Calculated properties

[r²SCAN+rVV10] Tl2HgSnSe4 (space group I-42m, No. 121): magnetic moment = 0.00 μB per formula unit